Computed values

Within r2SCAN, TiAs4O12 (space group Pbcn) is found to have a net magnetisation of 0.00 μB per formula unit.
Within r2SCAN, MnPt5 (space group C2/m) is found to have a net magnetisation of 0.00 μB per formula unit.
Ca3LuSb3 (space group #161) was studied in r2SCAN+rVV10, where its net magnetisation equals 0.00 μB per formula unit.
Within r2SCAN, KAl2SbO6 (space group #33) is found to have a net magnetisation of 0.00 μB per formula unit.
Ba3Mg2Cu2P4 (space group #164) was studied in HSE06, where its net magnetisation equals 0.00 μB per formula unit.
Within revTPSS, ε1-Cu3Ge is found to have a net magnetisation of 0.00 μB per formula unit.
Within PBE, RbCa2IO6 (space group #162) is found to have a net magnetisation of 0.00 μB per formula unit.
Within r2SCAN+rVV10, ZrSb2S5 (space group #12) is found to have a net magnetisation of 0.00 μB per formula unit.
Within r2SCAN, Tb3Ir3Ga8 (space group #71) (remark: 4f moments left out) is found to have a net magnetisation of 0.00 μB per formula unit.
CuNiFeKrS4 (space group #1) was studied in r2SCAN+rVV10 (remark: the magnetic order is undecided), where its net magnetisation equals 0.6 μB per formula unit.
Within r2SCAN+rVV10, LaCo2As3 (space group #59) (remark: the magnetic order is undecided) is found to have a net magnetisation of 0.85 μB per formula unit.
Within r2SCAN, YAu3O3 (space group C2) is found to have a net magnetisation of 0.00 μB per formula unit.
Ni2CoSe2 (space group C2) was studied in r2SCAN, where its net magnetisation equals 0.00 μB per formula unit.
Within v2-sregTM, Co2PtSiGe (space group #38) is found to have a net magnetisation of 0.00 μB per formula unit.
spinel ZnCr2S4 (space group Fd-3m) was studied in AM05 (remark: in its own antiferromagnetic order), where its net magnetisation equals 0.00 μB per formula unit.
Gd2O2Te (space group #139) was studied in PBE0 (remark: other calculations of this phase find no net moment), where its net magnetisation equals 14.0 μB per formula unit.